DFT results

formula & symmetry & case & functional & hole mass (harmonic mean over directions) [m_e] \\
\hline
NbSeSH & R3m & -3% uniaxial strain along [11-20] & LDA & 0.751 \\